{"compound": "BaAgGe", "space_group": "P-6m2", "method": "r2SCAN", "conventional cell volume [Å³]": 86.72, "number of formula units Z": 1}
{"compound": "Cu3TaSe2S2", "space_group": "Cmm2", "method": "PBEsol", "unit cell volume (Z = 2) [Å³]": 335.9}
{"compound": "Sc3RuZn8", "space_group": "P3m1", "method": "r2SCAN", "volume of the conventional unit cell [Å³]": 186.1, "number of atoms in the cell": 12}
{"compound": "potassium nitrate-III", "method": "PBEsol", "conventional cell volume (hexagonal axes) [Å³]": 230.2, "number of atoms in the cell": 15}
{"compound": "In4NP3", "space_group": "P3m1", "method": "PBEsol", "cell volume [Å³]": 182.1, "number of formula units Z": 1}
{"compound": "W6AlGa2C3", "space_group": "Cm", "method": "SevenNet-0 (machine-learned potential)", "volume of the unit cell [Å³]": 321.0, "number of atoms in the cell": 24}
{"compound": "Mn2NiAl2B2", "space_group": "P2/m", "method": "r2SCAN", "volume of the unit cell (14 atoms) [Å³]": 143.4}
{"compound": "ordered PBr0.5Cl3.5", "space_group": "Cm", "method": "r2SCAN+rVV10", "unit cell volume [Å³]": 587.4, "number of atoms in the cell": 20}
{"compound": "PtRu2O6", "space_group": "P-3m1", "method": "r2SCAN", "volume of the unit cell [Å³]": 297.8, "number of atoms in the cell": 27}
{"compound": "YSn3", "space_group": "Fm-3m", "method": "PBEsol", "conventional cell volume (16 atoms) [Å³]": 426.2}
{"compound": "SbS", "space_group": "P-3m1", "method": "r2SCAN+rVV10", "unit cell volume (12 atoms) [Å³]": 309.4, "volume per atom [Å³]": 25.78}
{"compound": "MgCdZnO3", "space_group": "P3m1", "method": "PBEsol", "unit cell volume (Z = 1) [Å³]": 64.08}